Simulation summary

rock-salt ScN in Fm-3m by DD-RSH-CAM => calculated bandgap difference (lowest direct − fundamental, DD-RSH-CAM) 1.07 eV